Computed values

We ran r2SCAN on Rb2GeTeO6 (space group Imma, orthorhombic) and found that its magnetic moment is 0.0 μB per atom.
When CoCu2In2 (space group P3m1, trigonal) (at 16 GPa) is calculated with BLYP, the magnetic moment is 0.0 μB per atom.